With GGA-PBE, we obtain for vanadium dioxide(R) a unit-cell volume (Z = 2) of 59.84 Å³. Calculations on In4SbP3 [Cm, monoclinic] with r²SCAN yield a unit-cell volume of 447.0 Å³ and a number of atoms in the cell of 16. Calculations on Mg13Ir [C2/m] with r²SCAN yield a unit-cell volume of 588.6 Å³ and a number of formula units Z of 2. With r²SCAN, we obtain for YLu5Ru4Ni2 [I4/mmm, tetragonal] a unit-cell volume (24 atoms) of 437.1 Å³. With CHGNet 0.3.0 (machine-learned potential), we obtain for LaBi2O4Cl [P4/mmm] a unit-cell volume of 147.1 Å³ and a number of formula units Z of 1. Calculations on Ba2CuAgP2 [P-6m2, hexagonal] with r²SCAN+rVV10 yield a unit-cell volume of 147.0 Å³, a number of atoms in the cell of 6 and a volume per atom of 24.50 Å³. With r²SCAN, we obtain for ZrBe5 [P6/mmm, hexagonal] a unit-cell volume (6 atoms) of 62.40 Å³ and a volume per atom of 10.40 Å³. With GGA-PBE, we obtain for zinc selenide a unit-cell volume of 188.8 Å³, a number of atoms in the cell of 8 and a volume per atom of 23.60 Å³. With r²SCAN, we obtain for La4GeP2Se [Imma, orthorhombic] a unit-cell volume (Z = 4) of 919.8 Å³. With r²SCAN, we obtain for PdTl2Br4Cl2 [I4/mmm] a unit-cell volume (Z = 2) of 521.2 Å³. With vdW-DF-cx, we obtain for tetradymite-type Bi2Te2Se [R-3m, rhombohedral] a unit-cell volume (hexagonal axes) of 480.3 Å³ and a number of atoms in the cell of 15. Calculations on LaCuSe2 [P3m1, trigonal] with r²SCAN yield a unit-cell volume of 102.4 Å³ and a number of atoms in the cell of 4. Calculations on InGa4AlSb6 [Pm, monoclinic] with SevenNet-0 (machine-learned potential) yield a unit-cell volume of 374.0 Å³ and a number of atoms in the cell of 12. Calculations on Ti9In2GaN3 [P-3m1] with GGA-PBEsol yield a unit-cell volume of 210.2 Å³ and a number of formula units Z of 1. Calculations on Ba2SrAg [Pnma] with r²SCAN yield a unit-cell volume (Z = 4) of 765.9 Å³. With SevenNet-0 (machine-learned potential), we obtain for BaAlBO3F2 [P-62c] a unit-cell volume (Z = 2) of 203.0 Å³. With SOGGA, we obtain for Ca2CdZnSe4 [Pmm2, orthorhombic] a unit-cell volume of 234.5 Å³, a number of formula units Z of 1 and a volume per atom of 29.31 Å³. With GGA-PBE, we obtain for iron tetrafluoride [R-3, rhombohedral] a unit-cell volume (hexagonal axes) of 652.0 Å³ and a number of atoms in the cell of 45. With r²SCAN+U, we obtain for Cs3Fe2W9O30 [P1] a unit-cell volume (Z = 1) of 676.3 Å³. Calculations on r-BN [R3m] with r²SCAN+rVV10 yield a unit-cell volume (hexagonal axes, 6 atoms) of 52.48 Å³ and a volume per atom of 8.747 Å³. With GGA-PBEsol, we obtain for La3YO6 [Cm] a unit-cell volume of 305.9 Å³, a number of formula units Z of 2 and a volume per atom of 15.30 Å³. With BEEF-vdW, we obtain for ZrCl3 [P63/mcm] a unit-cell volume of 235.6 Å³ and a number of atoms in the cell of 8. Calculations on Cs3RbAg2Bi2 [Pm, monoclinic] with r²SCAN yield a unit-cell volume of 346.8 Å³ and a number of formula units Z of 1. Calculations on MoP [I41md] with GGA-PBEsol yield a unit-cell volume (8 atoms) of 113.5 Å³.